[DFT (LDA)] zinc-blende HgSe (F-43m): unit cell volume (8 atoms) = 225.2 Å³
[DFT-HSE06] TaMo2 (Cmcm): cell volume V = 193.9 Å³, number of atoms in the cell = 12, volume per atom = 16.16 Å³
[DFT-PBEsol] Sc2AsSb (P4/mmm, #123): conventional cell volume = 88.81 Å³, number of formula units Z = 1
[SevenNet-0 (machine-learned potential)] zinc-blende ZnTe: conventional cell volume (Z = 4) = 236.5 Å³, volume per atom = 29.57 Å³
[DFT-PBEsol] HgZn4S5 (I-4, #82): unit cell volume = 405.3 Å³, number of formula units Z = 2
[DFT-PBEsol] Ge3Sc2Se3Te3 (C2/m, #12): conventional cell volume = 539.0 Å³, number of atoms in the cell = 22
[PET-MAD-S 1.6 (machine-learned potential)] AlB2P3 (I-4m2, #119): volume of the unit cell (12 atoms) = 171.0 Å³
[r²SCAN+rVV10] Cs4CrSiP4 (P-1): cell volume V = 645.2 Å³, number of formula units Z = 2
[MACE-MPA-0+D3(BJ) (machine-learned potential)] K2CeI5Br (Cm): conventional cell volume (18 atoms) = 744.9 Å³
[DFT-r2SCAN] LaYMg6 (R-3m, #166): unit-cell volume (hexagonal axes, Z = 3) = 609.4 Å³
[DFT-r2SCAN] V4FeIr5 (P4/mmm, #123): volume of the unit cell = 136.8 Å³, number of atoms in the cell = 10
[MACE-MPA-0 (machine-learned potential)] ZrPd3Ge4 (Pm, #6) (remark: doubtful: it relaxed to a cell whose proportions differ from the given one's by over 8%): unit cell volume (Z = 1) = 140.8 Å³
[DFT-HSE06] PuAl3 (Pm-3m) (remark: not the ground state): unit cell volume = 76.92 Å³, number of formula units Z = 1
[DFT-PBE] MgZnPI (P3m1, #156): conventional cell volume (Z = 1) = 117.6 Å³
[DFT-PBEsol] KCuF2 (R-3m, #166): cell volume (hexagonal axes, Z = 3) = 242.0 Å³
[DFT-PBEsol] CaPdNiP2 (F222): cell volume = 302.2 Å³, number of formula units Z = 4
[DFT-PBEsol] AuCuSn2 (Imm2): unit cell volume = 327.1 Å³, number of formula units Z = 4, volume per atom = 20.45 Å³
[DFT-HSE06] ZnS2O7 (C2, #5): unit-cell volume = 320.6 Å³, number of formula units Z = 2, volume per atom = 16.03 Å³
[DFT-PBEsol] ordered PbSe0.4Te0.6 (R-3m, #166): cell volume V (hexagonal axes) = 939.2 Å³, number of atoms in the cell = 30, volume per atom = 31.31 Å³
[HSE06+D3] TeS2 (R-3m, #166): volume of the unit cell (hexagonal axes, 9 atoms) = 227.3 Å³
[r²SCAN+rVV10] Bi2ZnZrO6 (P2_1/c, #14): volume of the unit cell (Z = 8) = 1137 Å³
[DFT-PBEsol] BaSnHf2O6 (P4/mmm): unit cell volume (10 atoms) = 141.1 Å³
[PBEsol+SOC] NbW (Fd-3m): cell volume (16 atoms) = 262.9 Å³
[DFT-PBE] LiPd2Sb (Fm-3m): unit cell volume = 258.3 Å³, number of formula units Z = 4
[DFT-PBEsol] V3Ta5 (P4/mmm, #123): unit cell volume (8 atoms) = 127.4 Å³, volume per atom = 15.93 Å³
[DFT-r2SCAN] Mg2Pt9Pd (P4/mmm, #123): cell volume V (12 atoms) = 181.7 Å³, volume per atom = 15.14 Å³
[DFT-r2SCAN] Na3SrNb4O12 (R-3c, #167): cell volume V (hexagonal axes) = 1475 Å³, number of formula units Z = 6, volume per atom = 12.29 Å³
[DFT (LDA)] hcp Mg (P6_3/mmc, #194): conventional cell volume (2 atoms) = 43.00 Å³, volume per atom = 21.50 Å³
[optB88-vdW] RbF5 (I4_1/amd, #141): volume of the unit cell (Z = 4) = 374.5 Å³, volume per atom = 15.60 Å³
[MACE-MPA-0 (machine-learned potential)] SnGeO4 (Cmmm): conventional cell volume = 133.5 Å³, number of atoms in the cell = 12, volume per atom = 11.13 Å³
[DFT-r2SCAN] Ti11B10 (Cmmm, #65): volume of the unit cell (Z = 2) = 458.6 Å³
[DFT-r2SCAN] W3ReSiP5 (Cm, #8): unit cell volume (Z = 2) = 303.4 Å³, volume per atom = 15.17 Å³